{"compound": "PtNi3CuAl3", "space_group": "P4mm, tetragonal", "system": "Fe-on-Pt substitution (FePt), 1 of 4 replaced", "method": "DFT-PBEsol", "substitution energy [eV]": 1.46}